LiCo6Ge6 in P6/mmm was studied in DFT-PBE, where its unit cell volume equals 169.1 Å³ and its number of formula units Z equals 1.